Simulation summary

Task: estimate the r2SCAN+rVV10 result for La₆P₂NS₃ [C2/m].
Answer: resistivity times mean free path along worst axis 29.1 ×10⁻¹⁶ Ω m²

Task: estimate the r2SCAN meta-GGA result for InHf₃N₂ [P6₃/mmc].
Answer: resistivity times mean free path along worst axis 25.0 ×10⁻¹⁶ Ω m²

Task: estimate the r2SCAN meta-GGA result for AgZnAl [P3m1].
Answer: resistivity times mean free path along worst axis 15.9 ×10⁻¹⁶ Ω m²

Task: estimate the r2SCAN meta-GGA result for MoPt [Pmma].
Answer: resistivity times mean free path along worst axis 18.3 ×10⁻¹⁶ Ω m²

Task: estimate the r2SCAN meta-GGA result for Fe₃Ni₆Ir [P2₁/m].
Answer: resistivity times mean free path along worst axis 19.2 ×10⁻¹⁶ Ω m² and spin polarisation of current 83 %

Q: What does r2SCAN meta-GGA give for V6Cr5Co [Immm]?
A: The resistivity times mean free path along worst axis is 13.1 ×10⁻¹⁶ Ω m² and the spin polarisation of current is -31 %.

Task: estimate the r2SCAN meta-GGA result for BaMg₄Al [Pmma].
Answer: resistivity times mean free path along worst axis 51.1 ×10⁻¹⁶ Ω m²

Q: What does r2SCAN meta-GGA give for Co₅Si₂B [I4/mcm]?
A: The resistivity times mean free path along worst axis is 30.6 ×10⁻¹⁶ Ω m² and the spin polarisation of current is 20 %.